CaEr4Sb4Te (I4/mmm); r2SCAN; volume per atom 29.5 Å³/atom
Ti5WPt4 (No. 123); MACE-MPA-0 (machine-learned potential); E_form -0.72 eV per atom